distorted perovskite CaHfS3 (100) surface, 7.0 Å thin film | GW (G₀W₀@r2SCAN) | computed Eg 3.9 eV
Li2LaPuF8 (space group I-4) | DFT-HSE06 | computed Eg 3.7 eV
Cd4ZnSTeSe3 (space group C2), +0.8% uniaxial strain along [010] | DFT-HSE06 | computed Eg 1.5 eV
tetragonal Mg30FeNbO32 (space group P4/mmm) | DFT-HSE06 | computed Eg 2.1 eV